DFT results

When SbO(PO4) [C2/c] is calculated with HSE, the calculated smallest valence-to-conduction band separation at the same k-point is 4.90 eV and the calculated Eg^SOC is 4.90 eV. When Tl2SrNb2O7 [C2/m, monoclinic] is calculated with HSE, the calculated smallest valence-to-conduction band separation at the same k-point is 3.38 eV, the calculated Eg^SOC is 2.46 eV and the calculated smallest direct gap including spin–orbit coupling (SOC) is 3.38 eV. In the lab, Li2SiO3 (Cmc21) shows a density of 2.478 g/cm³ (orthorhombic). When Li2SiO3 [Cmc21] is calculated with PBE0, the calculated smallest valence-to-conduction band separation at the same k-point is 8.24 eV, the calculated density is 2.54 g/cm^3 and the energy above the convex hull of competing phases is -38 meV atom⁻¹. When C9H9Cl2NO [P-1, triclinic] is calculated with HSE, the calculated smallest valence-to-conduction band separation at the same k-point is 4.30 eV and the calculated Eg^SOC is 4.30 eV.